Computed values

PbPd8Mg6As (P2/m, no. 10)
functional: PET-OMAD-S (machine-learned potential)
isotropic shear modulus μ (Hill approximation): 24.13 GPa
VRH Young's modulus: 67.24 GPa
Voigt-Reuss-Hill Poisson ratio ν_VRH: 0.393
vL (polycrystal): 4.059 km/s
vt (polycrystal): 1.703 km/s
θD^el: 227.8 K

Ir2NiTa (P4/mmm, no. 123)
functional: DFT (r2SCAN)
5d orbital population per Ta atom (occupied states): 3.9
tantalum 5d band centre (filled states only, Fermi level at zero): -4.01 eV
3d orbital population per Ni atom (occupied states): 8.8
nickel 3d band centre (filled states only, Fermi level at zero): -2.31 eV
5d orbital population per Ir atom (occupied states): 8.0
iridium 5d band centre (filled states only, Fermi level at zero): -3.65 eV

diamond cubic Si (Fd-3m), Pt on Si's site next to S on Si's site
functional: hybrid DFT (HSE06)
remark: shallow levels aren't counted
maximum stable charge: 2 e
lowest stable charge state: -2 e

AuAgY2O4 (P-6m2, no. 187), free holes
functional: HSE06+SOC
maximum power factor divided by relaxation time at room temperature: 45 ×10¹⁰ W/(m K² s)
maximum power factor divided by relaxation time at 600 K: 59 ×10¹⁰ W/(m K² s)
maximum power factor divided by relaxation time at 900 K: 67 ×10¹⁰ W/(m K² s)

Fm-3m K2O(110) on F-43m ZnTe(110)
functional: r2SCAN+rVV10
work of separation W_sep: 1.13 J m-2
shortest nearest-neighbor distance across the interface: 1.90 angstrom
interface dipole: -3.44 eV

Nb2Cu4TlKS8 (Pm, no. 6)
functional: DFT (PBEsol)
remark: doubtful
harmonic mean of the directional hole effective masses: 1.103 m_0

Nb0.722Ta0.278S3 (P21/m), random alloy
functional: r2SCAN+rVV10
formation energy from the elements: -0.97 eV/atom

AlReSi (P4/nmm, no. 129)
functional: DFT (r2SCAN)
5d orbital population per Re atom (occupied states): 6.4
centre of gravity of the occupied Re 5d states with respect to the top of the valence band: -3.12 eV
3p orbital population per Al atom (occupied states): 2.2
centre of gravity of the occupied Al 3p states with respect to the top of the valence band: -4.60 eV
3p orbital population per Si atom (occupied states): 2.7
centre of gravity of the occupied Si 3p states with respect to the top of the valence band: -5.16 eV

trippkeite (CuAs2O4), +1.5% biaxial strain in the (110) plane
functional: r2SCAN+D3(BJ)
calculated energy gap: 1.57 eV

W2SiB2 (P4/mbm, no. 127)
functional: DFT (r2SCAN)
V/N: 10.5 Å3/atom

RuYbCa2O6 (P21/c, no. 14), at 600 K
functional: DFT (r2SCAN)
frequency below which phonons contribute 50% of κL: 58 cm⁻¹
frequency below which phonons contribute 90% of κL: 187 cm⁻¹

HfBaF6 (Fm-3m, no. 225)
functional: DFT (r2SCAN)
effective mass of electrons: 0.67 m_0

TiN(001) on LiF(110) (rock salt structure)
functional: r2SCAN+rVV10
remark: this method failed a lab check: a work of adhesion's change between two substrates
work of separation W_sep: 0.60 J m-2
work of adhesion Wad (at most 2γ_metal): 0.60 J m-2
wetting angle: 131 °

Ti2MnCo (P4/mmm)
functional: DFT (r2SCAN)
Vzz(Ti): 1.19 ×10²¹ V/m²
Ti-site field-gradient asymmetry parameter: 0.49
Ti NQCC (absolute value): 7.10 MHz
highest ν_NQR(Ti): 1.48 MHz
Vzz(Mn): -2.96 ×10²¹ V/m²
Mn-site field-gradient asymmetry parameter: 0.00

GaPdLa (P-6m2, no. 187)
functional: AM05
V/N: 22.1 Å3/atom

Sn12MgLa3 (P4/mmm, no. 123)
functional: DFT (r2SCAN)
CIE L*: 89
CIE a*: 0.00
CIELAB b*: 4
C* value in CIELAB color space: 4

In3AsSb2 (F222)
functional: DFT (r2SCAN)
theoretical density: 7.059 g/cm^3
avg. NN distance rNN: 2.925 angstrom
cell length a: 3.199 angstrom
lattice parameter b: 8.053 angstrom
unit-cell parameter c: 24.21 angstrom
average nearest-neighbor distance around In (CN = 6): 3.041 angstrom

Nb4GeC2Sb (P-6m2, no. 187), aluminum at the germanium position (AlGe), 1 in 4
functional: r2SCAN+rVV10
near-Fermi-level density of states (DOS, window half-width ≈ 0.4 eV): 0.447 states/eV per atom

CeNF (P4/nmm, no. 129)
functional: DFT (r2SCAN)
energy above hull (E_hull): 0.0 meV per atom
cohesive energy per atom: 6.06 eV/atom
theoretical density: 6.55 g/cm^3

Ga4P3N (Pm-3m, no. 221)
functional: r2SCAN+SOC
V/N: 15.1 Å3/atom

In4GaAl2As7 (Cm), Sb substituting for As (site 3 of 7), 1 in 21
functional: r2SCAN+D3(BJ)
remark: doubtful: it includes the strain energy of another functional's geometry
substitution energy E_sub: 0.59 eV

ZnAg2SiS2Se2 (C2, no. 5)
functional: SCAN0
calculated lowest direct bandgap: 2.866 eV

ScNa2Cs3F9 (P-3m1, no. 164)
functional: DFT (r2SCAN)
net magnetization: 0.045 T
spin polarization at the Fermi level: -100 %

Zr2N2Se (P63/mmc, no. 194), at 4 GPa
functional: HISS
frequency of the lowest Γ-point optical mode (negative values denote imaginary frequencies): 78.90 cm⁻¹

Y4Cu2AuSb8 (I-42m)
functional: r2SCAN+rVV10
theoretical density: 7.59 g/cm^3
E_hull (compound itself excluded from the hull): 33 meV per atom
cohesive energy per atom: 4.20 eV/atom
density of states at the Fermi level: 0.28 per eV per atom

Sc2S3 (P-1), interstitial Li
functional: hybrid DFT (HSE06)
E(+/0) - E_VBM: 2.19 eV
donor ionization energy (+/0): 0.04 eV

TbBS3 (Pna21, no. 33), at 300 K
functional: DFT (r2SCAN)
κL ∥ a (within one 100 nm grain): 1.5 W m-1 K-1
κL along b in a single 100 nm grain: 1.2 W m-1 K-1
κL along c in a single 100 nm grain: 1.6 W m-1 K-1

Ba0.5Sr0.5ZrO3/PbHfO3 heterojunction (substrate: PbHfO3(001))
functional: a dielectric-dependent hybrid+SOC
remark: this method failed a lab check: barrier for electrons
electron barrier from Ba0.5Sr0.5ZrO3 into PbHfO3: -0.885 eV

MgNi (P4/mmm)
functional: DFT (PBEsol)
remark: without LO-TO splitting
highest optical phonon frequency at Γ: 292 cm⁻¹

NbLaCa2O6 (Pc, no. 7), lithium at the calcium position (LiCa), site 2a at 0.23 0.25 0.75
functional: DD-RSH-CAM
E(3+/2+) - E_VBM: 1.65 eV
E_CBM - E(3+/2+): 4.76 eV
E(2+/+) - E_VBM: 1.94 eV
E_CBM - E(2+/+): 4.46 eV
E(+/−) - E_VBM: 2.09 eV
E_CBM - E(+/−): 4.32 eV

PtCdCuO4 (P2/m, no. 10)
functional: r2SCAN+rVV10
maximum local magnetic moment: 0.61 Bohr magnetons
net magnetization: 0.00 T
energy advantage of parallel spin alignment over the best alternative arrangement: -14 meV per magnetic atom

TiCr2O4 (I41/amd, no. 141), at 300 K
functional: r2SCAN+U
median phonon MFP for thermal transport: 14 nm
median speed of heat-carrying phonons: 3.1 km/s
τ_median of heat-conducting phonons: 5.0 ps